* orthorhombic Rh8Sr3B6 (space group Fmmm, no. 69), (012) slab: r2SCAN specific surface energy 1.7 J m-2